Simulation summary

PBE+U predicts that NiLiNa$_{3}$O$_{3}$ (Cc) (remark: another spin order may be lower) has a net moment of 2.0 μB/formula unit.

r²SCAN gives CuZnC$_{3}$N$_{3}$ (Ima2) a net moment of 0.00 μB/formula unit.

RPBE predicts that CrMoTe$_{6}$ (Fm$\bar{3}$m) (remark: another spin order may be lower) has a net moment of 2.06 μB/formula unit.

r2SCAN+rVV10 predicts that Mo$_{2}$Au$_{2}$CoTe$_{5}$ (P2$_{1}$/m) (remark: the magnetic order is undecided) has a net moment of 0.76 μB/formula unit.

r2SCAN+rVV10 predicts that Ga$_{2}$Mg$_{2}$Se$_{3}$S$_{2}$ (P$\bar{3}$m1) has a net moment of 0.00 μB/formula unit.

r²SCAN gives Al$_{9}$Nb$_{2}$Zr$_{4}$Mg$_{2}$Sc$_{2}$ (P$\bar{6}$m2) a net moment of 1.53 μB/formula unit.

r2SCAN+rVV10 gives ZnMnO$_{4}$H$_{2}$ (Pm) a net moment of 0.00 μB/formula unit.

rev-vdW-DF2 predicts that Fe$_{4}$HfCa (F$\bar{4}$3m) (remark: another spin order may be lower) has a net moment of 5.33 μB/formula unit.

HSEsol gives Cd$_{8}$Mg$_{7}$SrTe$_{8}$Se$_{8}$ (P1) a net moment of 0.00 μB/formula unit.

r²SCAN gives HfSc$_{7}$ (Fm$\bar{3}$m) a net moment of 3.14 μB/formula unit.

r²SCAN predicts that Ti$_{4}$Cs$_{2}$O$_{9}$ (C2/m) has a net moment of 0.00 μB/formula unit.

r²SCAN gives NdZnAsO (P4/nmm) (remark: 4f moments left out) a net moment of 0.00 μB/formula unit.

r2SCAN+D4 gives Y2PI2 (R-3m) a net moment of 0.00 μB/formula unit.

r2SCAN+rVV10 gives Na3PO2S2 (Cmc21) a net moment of 0.00 μB/formula unit.

r²SCAN predicts that InNb$_{5}$ (P4/mmm) has a net moment of 0.00 μB/formula unit.

r²SCAN predicts that IrErP (I4$_{1}$md) (remark: 4f moments left out) has a net moment of 0.00 μB/formula unit.

r²SCAN gives Ta$_{2}$SnO$_{6}$ (P$\bar{1}$) a net moment of 0.00 μB/formula unit.

r²SCAN predicts that WTi2S6 (P-31m) (remark: another spin order may be lower) has a net moment of 1.97 μB/formula unit.

r²SCAN gives BeZnSiO$_{4}$ (R$\bar{3}$) a net moment of 0.00 μB/formula unit.

GGA-PBEsol predicts that NiCo$_{8}$Pd$_{2}$ (C2/m) (remark: another spin order may be lower) has a net moment of 14.80 μB/formula unit.

GGA-PBEsol predicts that Mn$_{2}$ZnSe$_{4}$ (Fd$\bar{3}$m) has a net moment of 7.42 μB/formula unit.

GGA-PBE gives NbAg$_{2}$KS$_{4}$ (I$\bar{4}$2m) a net moment of 0.00 μB/formula unit.

r²SCAN predicts that AlFeMn (P6$_{3}$/mmc) has a net moment of 5.95 μB/formula unit.

r²SCAN gives Li$_{2}$Si$_{2}$O$_{5}$ (P1) a net moment of 0.00 μB/formula unit.